Crystal; Symmetry; Case; Functional; Cubic anharmonic force as a percentage of the harmonic force at classical thermal displacements; Four-phonon percentage of the total scattering rate of heat-carrying phonons; 100 × κ_C/(κ_P + κ_C)
PdTa2Se2S4; C2/m, #12; evaluated at temperature T = 300 K; r2SCAN+rVV10; 16; 6; 1
CaCoN; P42/mmc; at 600 K; r2SCAN; 23; 12; 4
2H-FeCuO2; -; evaluated at temperature T = 600 K; r2SCAN+U; 26; 22; 4
Au3FeO6; C2/m, #12; evaluated at temperature T = 600 K; r2SCAN+U; 19; 15; 4